Calculated properties

Crystal, Space group, Method, Remark, Energy relative to the rocksalt structure [meV/atom]
LiCl (lithium chloride), P6₃mc, r2SCAN meta-GGA, doubtful: it includes the strain energy of another functional's geometry, 3.77